Calculated properties

With a learned potential, quasi-harmonic to first order, at constant pressure, on a structure that the potential relaxed and DFT didn't, we obtain for Sr6Mg23Pb [Fm-3m] a heat capacity at constant pressure at 300 K by a learned potential of 735 J/(mol K). Calculations on Co3Be2B [Cmmm] with a learned potential, quasi-harmonic to first order, at constant pressure, on a structure that the potential relaxed and DFT didn't yield a heat capacity at constant pressure at 300 K by a learned potential of 118.2 J/(mol K). Calculations on monoclinic MgBF5 [C2/c] with a learned potential, quasi-harmonic to first order, at constant pressure, without any electrons' part, on a structure that the potential relaxed and DFT didn't yield a heat capacity at constant pressure at 300 K by a learned potential of 123.9 J/(mol K). Calculations on tetragonal SnAl6MgSb8 [P-42m] with a learned potential, quasi-harmonic to first order, at constant pressure, without any electrons' part, on a structure that the potential relaxed and DFT didn't yield a heat capacity at constant pressure at 300 K by a learned potential of 368 J/(mol K). With a learned potential, quasi-harmonic to first order, at constant pressure, without any electrons' part, on a structure that the potential relaxed and DFT didn't, we obtain for tetragonal ZnSiN2 [I-42d] a heat capacity at constant pressure at 300 K by a learned potential of 62.4 J/(mol K). Calculations on sapphire (Al2O3) with a learned potential, quasi-harmonic to first order, at constant pressure, without any electrons' part, on a structure that the potential relaxed and DFT didn't yield a heat capacity at constant pressure at 300 K by a learned potential of 78.5 J/(mol K). In the lab, Al2O3 (R-3c) shows a heat capacity of 77.5 J/(mol K) (α, sapphire, single crystal, 291 K). Calculations on monoclinic V2P2O7 [C2/c] with a learned potential, quasi-harmonic to first order, at constant pressure, without any electrons' part, on a structure that the potential relaxed and DFT didn't yield a heat capacity at constant pressure at 300 K by a learned potential of 178 J/(mol K). Calculations on cubic PdRuAs6 [Pn-3] with a learned potential, quasi-harmonic to first order, at constant pressure, without any electrons' part, on a structure that the potential relaxed and DFT didn't yield a heat capacity at constant pressure at 300 K by a learned potential of 184.8 J/(mol K). Calculations on triclinic TaTiMg2O6 [P1] with a learned potential, quasi-harmonic to first order, at constant pressure, without any electrons' part, on a structure that the potential relaxed and DFT didn't yield a heat capacity at constant pressure at 300 K by a learned potential of 186 J/(mol K). Calculations on cubic YP [Fm-3m] with a learned potential, quasi-harmonic to first order, at constant pressure, without any electrons' part, on a structure that the potential relaxed and DFT didn't yield a heat capacity at constant pressure at 300 K by a learned potential of 46.0 J/(mol K). With a learned potential, quasi-harmonic to first order, at constant pressure, without any electrons' part, on a structure that the potential relaxed and DFT didn't, we obtain for tetragonal PON [P41] a heat capacity at constant pressure at 300 K by a learned potential of 41.1 J/(mol K). With a learned potential, quasi-harmonic to first order, at constant pressure, without any electrons' part, on a structure that the potential relaxed and DFT didn't, we obtain for TiTa4Al3 [I4/mcm] a heat capacity at constant pressure at 300 K by a learned potential of 182.4 J/(mol K). With a learned potential, quasi-harmonic to first order, at constant pressure, without any electrons' part, on a structure that the potential relaxed and DFT didn't, we obtain for Ti2Ta7Al6 [Cmmm] a heat capacity at constant pressure at 300 K by a learned potential of 348 J/(mol K). Calculations on Th2S3-type Ti2O3 with a learned potential, quasi-harmonic to first order, at constant pressure, without any electrons' part, on a structure that the potential relaxed and DFT didn't yield a heat capacity at constant pressure at 300 K by a learned potential of 89.0 J/(mol K). Experimentally, Ti2O3 (corundum structure, R-3c) has a heat capacity of 97.4 J/(mol K) (300 K). With a learned potential, quasi-harmonic to first order, at constant pressure, without any electrons' part, on a structure that the potential relaxed and DFT didn't, we obtain for YZr26P27 [Fm-3m] a heat capacity at constant pressure at 300 K by a learned potential of 1210 J/(mol K). Calculations on α-MgLiP with a learned potential, quasi-harmonic to first order, at constant pressure, without any electrons' part, on a structure that the potential relaxed and DFT didn't yield a heat capacity at constant pressure at 300 K by a learned potential of 65.1 J/(mol K).